Si2BP (I-42d) was studied in r2SCAN, where its unit cell volume equals 243.2 Å³ and its number of formula units Z equals 4.
Within r2SCAN, PdMgSr (P-62m) is found to have a unit cell volume of 224.5 Å³ and a number of atoms in the cell of 9.
Ni4Sc8AgLi3 (I4/mmm) was studied in PBEsol, where its conventional cell volume (Z = 2) equals 565.9 Å³.
Al4SnNi7 (P-3m1) was studied in SevenNet-l3i5 (machine-learned potential), where its unit cell volume (12 atoms) equals 151.6 Å³.
GaTiZr (P63/mmc) was studied in r2SCAN, where its cell volume (Z = 2) equals 107.7 Å³.
AlNiPdHf (P-3m1) was studied in PBEsol, where its cell volume V (Z = 2) equals 122.3 Å³.
Within PBEsol, RbSe3Br (R3m) is found to have a unit cell volume (hexagonal axes, Z = 3) of 512.5 Å³ and a volume per atom of 34.17 Å³.
Within PBEsol, MgAu2 (P63/mmc) is found to have a cell volume (Z = 2) of 102.3 Å³.
Within r²SCAN+rVV10, BiAl2Sb (R3m) is found to have a cell volume (hexagonal axes) of 365.5 Å³ and a number of atoms in the cell of 12.
Within r2SCAN, GaAu2Te3 (Cc) is found to have a volume of the conventional unit cell of 719.8 Å³ and a number of formula units Z of 4.
Ag3Na3SbAs (R3m) was studied in PET-OMat-S+D3(BJ) (machine-learned potential), where its unit-cell volume (hexagonal axes) equals 560.7 Å³, its number of formula units Z equals 3 and its volume per atom equals 23.36 Å³.
Hg3AsS4Cl (P63mc) was studied in r2SCAN, where its cell volume V equals 453.8 Å³, its number of formula units Z equals 2 and its volume per atom equals 25.21 Å³.
Within LDA, NbS2 (R3m) is found to have a volume of the conventional unit cell (hexagonal axes, 18 atoms) of 319.2 Å³ and a volume per atom of 17.73 Å³.
Within r2SCAN, CuBaGe3 (Fmm2) is found to have a unit cell volume of 423.8 Å³ and a number of atoms in the cell of 20.
Within SevenNet-l3i5+D3(BJ) (machine-learned potential), AuLuO (P4/nmm) is found to have a unit-cell volume of 98.53 Å³, a number of atoms in the cell of 6 and a volume per atom of 16.42 Å³.
Within r2SCAN, Ir2Bi5O12 (C2/m) is found to have a unit cell volume of 549.9 Å³ and a number of atoms in the cell of 38.
ZrC (P63/mmc) was studied in PBEsol, where its unit cell volume equals 50.83 Å³ and its number of atoms in the cell equals 4.
Within PBEsol, RbCaSbI6 (P312) is found to have a conventional cell volume (9 atoms) of 421.9 Å³ and a volume per atom of 46.88 Å³.
Within r²SCAN+D4, Mg2C (Fm-3m) is found to have a volume of the conventional unit cell of 158.3 Å³, a number of atoms in the cell of 12 and a volume per atom of 13.19 Å³.
Within r²SCAN+D3(BJ), Mg2GeO4 (P-3m1) is found to have a cell volume V (Z = 2) of 151.8 Å³.
VYGe (P4/nmm) was studied in r2SCAN, where its cell volume equals 116.7 Å³, its number of formula units Z equals 2 and its volume per atom equals 19.45 Å³.
NiB4 (Cm) was studied in r2SCAN, where its volume of the unit cell (10 atoms) equals 75.50 Å³.
Within SevenNet-0 (machine-learned potential), Zn2Ni3CdMg2 (Immm) is found to have a conventional cell volume of 229.0 Å³, a number of atoms in the cell of 16 and a volume per atom of 14.31 Å³.
Within r2SCAN, Ag2PdCs2 (R-3m) is found to have a conventional cell volume (hexagonal axes, Z = 3) of 646.8 Å³.